Task: estimate the r2SCAN result for Y2Ir2Ga3 (C2/m).
Answer: density of states at the Fermi level with spin-orbit coupling 0.44 per eV per atom

Q: What does r2SCAN give for TaNiRhPt (I-4m2)?
A: The density of states at the Fermi level with spin-orbit coupling is 0.71 per eV per atom and the cohesive energy E_c including the spin-orbit interaction is 6.22 eV atom⁻¹.

Q: What does r2SCAN give for Hf3Ni2CuZn3 (P-62m)?
A: The density of states at the Fermi level with spin-orbit coupling is 0.62 per eV per atom and the cohesive energy E_c including the spin-orbit interaction is 4.36 eV atom⁻¹.

Q: What does r²SCAN+rVV10 give for Y6PtTe3Se2 (C2/m)?
A: The density of states at the Fermi level with spin-orbit coupling is 0.44 per eV per atom.

Task: estimate the r2SCAN result for HfZrTiAl (I-4m2).
Answer: density of states at the Fermi level with spin-orbit coupling 1.12 per eV per atom and cohesive energy E_c including the spin-orbit interaction 5.19 eV atom⁻¹

Task: estimate the r2SCAN result for Hf3TiIn2C2 (P3m1).
Answer: density of states at the Fermi level with spin-orbit coupling 0.25 per eV per atom

Q: What does r²SCAN+rVV10 give for Sr5Sb3 (P6_3/mcm)?
A: The density of states at the Fermi level with spin-orbit coupling is 0.04 per eV per atom.

Q: What does r²SCAN+rVV10 give for AgInBi (Immm)?
A: The density of states at the Fermi level with spin-orbit coupling is 0.41 per eV per atom.

Task: estimate the r2SCAN result for Hf2Ti4Ge3C3 (C2/c).
Answer: density of states at the Fermi level with spin-orbit coupling 0.40 per eV per atom

Q: What does r2SCAN give for Sr2PtAu (P2_1/m)?
A: The density of states at the Fermi level with spin-orbit coupling is 0.40 per eV per atom.

Q: What does r²SCAN+rVV10 give for PtPBr2 (Cm)?
A: The density of states at the Fermi level with spin-orbit coupling is 0.27 per eV per atom.

Task: estimate the r2SCAN result for SrCrPu2N4 (Cmcm).
Answer: density of states at the Fermi level with spin-orbit coupling 0.48 per eV per atom

Q: What does r2SCAN give for LaPtIn6 (P4/mmm)?
A: The density of states at the Fermi level with spin-orbit coupling is 0.28 per eV per atom.

Q: What does r2SCAN give for Ba2Au3Al4Sn (P-4m2)?
A: The density of states at the Fermi level with spin-orbit coupling is 0.48 per eV per atom.

Task: estimate the r2SCAN result for Ti6IrPd5 (Immm).
Answer: density of states at the Fermi level with spin-orbit coupling 0.75 per eV per atom

Task: estimate the r²SCAN+rVV10 result for Ta2PtSe4S2 (C2/m).
Answer: density of states at the Fermi level with spin-orbit coupling 0.14 per eV per atom